Calculated properties

* 1T-tantalum carbosulfide: r²SCAN+rVV10 density 9.08 g/cm³, energy above competing phases 14 meV/atom, cohesive energy 7.19 eV/atom, states at Fermi level 0.26 per eV per atom
* Cu2TlSe2 (I4/mmm, no. 139): r²SCAN+rVV10 density 7.86 g/cm³, energy above competing phases -48 meV/atom, cohesive energy 3.52 eV/atom, states at Fermi level 0.43 per eV per atom
* Al5KO2N4 (I-4m2, no. 119): r²SCAN+rVV10 density 3.23 g/cm³, energy above competing phases 75 meV/atom, cohesive energy 5.70 eV/atom
* Pt2Te13 (P21/m): r²SCAN+rVV10 density 7.09 g/cm³, energy above competing phases 103 meV/atom, cohesive energy 3.02 eV/atom, states at Fermi level 0.38 per eV per atom
* TaSb (Fm-3m, no. 225), no spin: r²SCAN+rVV10 density 11.42 g/cm³, cohesive energy 4.97 eV/atom, states at Fermi level 0.871 per eV per atom
* IrHo2Ge (P21/m, no. 11): r2SCAN meta-GGA density 11.29 g/cm³, energy above competing phases 19 meV/atom, states at Fermi level 0.65 per eV per atom
* amorphous Si50Ca40P10 oxide: r²SCAN+rVV10 (remark: a learned potential made the glass) density 2.74 g/cm³
* BeSr2O3 (Cmce, no. 64): r2SCAN meta-GGA density 4.85 g/cm³, energy above competing phases 16 meV/atom, cohesive energy 5.61 eV/atom
* amorphous In0.57Ga0.24Sn0.19Ox: r²SCAN+rVV10 (remark: a learned potential made the glass) density 6.52 g/cm³
* SnPtSc2 (Fm-3m, no. 225): r²SCAN+rVV10 density 8.44 g/cm³, energy above competing phases 164 meV/atom, cohesive energy 5.36 eV/atom, states at Fermi level 0.57 per eV per atom
* Hf4Mo (C2/m): r2SCAN meta-GGA density 12.95 g/cm³, mean distance to the nearest neighbour 2.765 Å, lattice constant a 14.10 Å, lattice constant b 4.828 Å, lattice constant c 3.125 Å, β of the conventional cell 102.5 °
* Fe2CoBa2O7 (P-421m, no. 113): r²SCAN+U density 4.73 g/cm³, energy above competing phases 63 meV/atom
* Ti4VMo3C8 (R-3m): DFT (PBEsol) density 6.64 g/cm³, energy above competing phases 88 meV/atom, states at Fermi level 0.37 per eV per atom
* V9O22 (P21/m): r2SCAN meta-GGA density 3.54 g/cm³, energy above competing phases 30 meV/atom, cohesive energy 5.84 eV/atom, states at Fermi level 0.09 per eV per atom
* CoNbB (Pmma, no. 51): r2SCAN meta-GGA density 8.14 g/cm³, energy above competing phases 17 meV/atom, cohesive energy 6.33 eV/atom, states at Fermi level 0.27 per eV per atom
* SbSeBr (antimony selenobromide) (P3m1, no. 156): r²SCAN+D3(BJ) density 5.209 g/cm³, mean distance to the nearest neighbour 2.852 Å, lattice constant a 4.016 Å, lattice constant c 6.404 Å, mean distance from the Sb site to its 6 nearest neighbours 2.891 Å; vs experiment: SbSeBr (Pnma): density 5.57 g/cm³ (298 K, X-ray)